Compound; Symmetry; Theory; Remark; Result
manganese germanide MnGe4; Im-3m; GGA-PBEsol; another spin order may be lower; total spin moment per formula unit 2.69 μB
YGe64; P-43m; r2SCAN meta-GGA; -; total magnetic moment 0.00 μB per formula unit
MgSb2Se4; Pnma; r2SCAN meta-GGA; -; total spin moment 0.00 μB per formula unit
SrCaFe3RuSi4; P4/nmm; GGA-PBEsol; -; total magnetic moment per formula unit 0.00 μB
beryllium arsenide (Be3As2); P-4m2; r2SCAN meta-GGA; -; total spin moment 0.00 μB per formula unit
intermetallic Ga3Al5; Cmmm; r2SCAN meta-GGA; -; net moment per formula unit 0.00 μB
barium nickel vanadium oxide Ba5Ni2VO10; I4/mmm; PBE+U; another spin order may be lower; magnetic moment 3.01 μB/formula unit
ruthenium hydride Ru3H; P63/mmc; r2SCAN meta-GGA; -; total spin moment per formula unit 0.00 μB
Nd2Be2SiO7; P-421m; r2SCAN meta-GGA; 4f moments left out; magnetic moment per formula unit 0.00 μB
iridium cobalt palladium silicide Ir2CoPdSi2; P3m1; HSEsol; another spin order may be lower; net moment per formula unit 1.93 μB
barium copper silicide Ba2CuSi; R3m; r2SCAN meta-GGA; -; net moment 0.00 μB/formula unit
Cr(SO4)2Br; C2/m; r²SCAN+U+rVV10; -; total spin moment 0.00 μB/formula unit
LiPN2; I-42d; HSE06+D3; -; net magnetic moment 0.00 μB per formula unit
molybdenum nickel arsenide MoNiAs; Pnma; r2SCAN meta-GGA; -; net moment 0.83 μB/formula unit
aluminum tungsten oxide AlWO5; P-3; r²SCAN+rVV10; -; net magnetic moment per f.u. 0.00 μ_B
barium lanthanum osmium nitride BaLaOs2N4; P4/mmm; GGA-PBEsol; -; total magnetic moment per formula unit 0.00 μB
intermetallic CeNb4Ru5; P4/m; GGA-PBE; -; total spin moment per formula unit 0.00 μB
bismuth manganese oxide Bi2Mn2O7; Fd-3m; r2SCAN meta-GGA; -; total spin moment 0.00 μB per formula unit
yttrium cobalt silicide Y4Co9Si5; R-3m; GGA-PBE; -; magnetic moment per formula unit 0.00 μB
calcium metaniobate (CaNb2O6); P21/c; r2SCAN meta-GGA; -; magnetic moment 0.00 μB per formula unit
manganese molybdenum oxide Mn2MoO6; Pbcn; r2SCAN meta-GGA; -; net magnetic moment 8.00 μB/formula unit
SrGaAsO; P63mc; r²SCANh; -; net magnetic moment per f.u. 0.00 μ_B
manganese gallium hydride Mn3GaH; P4mm; r2SCAN meta-GGA; -; total spin moment 0.00 μB per formula unit
intermetallic ZrPtSn; P-62m; r2SCAN meta-GGA; -; net moment per formula unit 0.00 μB
sodium lead cobalt oxide NaPb2CoO6; P63/mcm; r2SCAN meta-GGA; -; magnetic moment 0.00 μB/formula unit
Zr18O4N17; C2/m; GGA-PBEsol; -; magnetic moment per formula unit 0.00 μB
copper selenate (CuSeO4); Cmcm; PBEsol+U; other calculations of this phase find no net moment; net moment 1.00 μB/formula unit
CuHg(SeO3)2; P21/c; r²SCAN+U; -; magnetic moment 0.00 μB per formula unit
nickel metavanadate (NiV2O6); P21/c; r²SCAN+U; the magnetic order is undecided; net magnetic moment per f.u. 2.00 μ_B
rubidium protactinium fluoride Rb2PaF7; C2/c; r²SCAN+rVV10; -; net moment per formula unit 0.00 μB
intermetallic NiCu; Pm-3m; WC; -; total spin moment 0.02 μB/formula unit
intermetallic CoPtCuNi; P4mm; WC; another spin order may be lower; magnetic moment per formula unit 2.41 μB